W₂IrRu (space group I4/mmm) by PBEsol => cell volume V (Z = 2) 117.0 Å³
Ca₄SSe₂Te (space group P-4m2) by PET-OMAD-S (machine-learned potential) => cell volume V 253.1 Å³, number of atoms in the cell 8